DFT-PBEsol run on hR3-CaSi2 finished: cell volume V (hexagonal axes) = 197.3 Å³, number of atoms in the cell = 9
DFT (LDA) run on F4MgZn (space group I4_1/amd, no. 141) finished: unit-cell volume = 235.8 Å³, number of formula units Z = 4
PET-OMat-S (machine-learned potential) run on Cd4HgTe5 (space group Imm2, no. 44) finished: unit cell volume = 729.9 Å³, number of formula units Z = 2
SCAN run on H4PdSr2 (space group I4/mmm, no. 139) finished: volume of the conventional unit cell (Z = 2) = 208.0 Å³, volume per atom = 14.85 Å³
r2SCAN+D3(BJ)-ATM+SOC run on NbW3 (space group Cmcm, no. 63) finished: unit-cell volume (16 atoms) = 259.8 Å³
PBEsol+D3(BJ) run on AsP11Sr4 (space group P1, no. 1) (remark: doubtful: it relaxed to a cell whose proportions differ from the given one's by over 8%) finished: volume of the conventional unit cell = 342.9 Å³, number of atoms in the cell = 16, volume per atom = 21.43 Å³
r2SCAN+rVV10 run on Be2Te3Zn (space group Cc, no. 9) finished: volume of the unit cell = 582.7 Å³, number of atoms in the cell = 24
EAM (force field) run on AlTa3 (space group P6_3/mmc, no. 194) finished: unit cell volume = 145.3 Å³, number of atoms in the cell = 8, volume per atom = 18.16 Å³
r2SCAN+D3(BJ) run on Pd2S6Sn (space group C2/m, no. 12) finished: cell volume V (18 atoms) = 357.9 Å³
DFT-r2SCAN run on Nb2Pd3 (space group Fmmm, no. 69) finished: volume of the unit cell (Z = 4) = 318.1 Å³
r2SCAN+rVV10 run on Fe2Ni7Pt3 (space group C2/m, no. 12) finished: unit cell volume = 287.9 Å³, number of formula units Z = 2
DFT-r2SCAN run on BaBiHfKO6 (space group F-43m, no. 216) finished: unit-cell volume (Z = 4) = 578.8 Å³, volume per atom = 14.47 Å³
DFT-r2SCAN run on V5C3H2 (space group R-3m) finished: unit cell volume (hexagonal axes, 30 atoms) = 255.0 Å³
AM05+U run on Hf2NiS4 (space group Cm, no. 8) finished: unit cell volume = 252.2 Å³, number of formula units Z = 2
DFT-r2SCAN run on As2B4C4Ca3Fe2 (space group C2, no. 5) finished: unit cell volume = 786.6 Å³, number of atoms in the cell = 60, volume per atom = 13.11 Å³
r2SCANh run on MoNaO4Rb (space group P3, no. 143) finished: unit cell volume (Z = 2) = 241.1 Å³
PBE+D3(BJ) run on BiSb (space group F-43m) finished: cell volume V (Z = 4) = 355.2 Å³
DFT-r2SCAN run on B2MgO6Sr2 (space group C2/m, no. 12) finished: unit-cell volume (22 atoms) = 248.4 Å³
DFT-r2SCAN run on AgAlPtRu (space group F-43m, no. 216) finished: volume of the unit cell = 236.8 Å³, number of atoms in the cell = 16
DFT-PBEsol run on Co3MoNb2 (space group R-3m, no. 166) finished: unit cell volume (hexagonal axes, Z = 3) = 240.2 Å³, volume per atom = 13.34 Å³
DFT-HSE06 run on Nb5W (space group C2/m, no. 12) finished: conventional cell volume (12 atoms) = 209.2 Å³, volume per atom = 17.43 Å³
r2SCAN+rVV10 run on BrHOSn (space group P2_1/m, no. 11) finished: cell volume (Z = 2) = 159.1 Å³
DFT (LDA) run on C2NaS2 (space group C2/m, no. 12) finished: unit-cell volume (20 atoms) = 358.6 Å³, volume per atom = 17.93 Å³
mBEEF run on Sr3OSe2 (space group P-3m1) finished: cell volume V (6 atoms) = 157.7 Å³, volume per atom = 26.29 Å³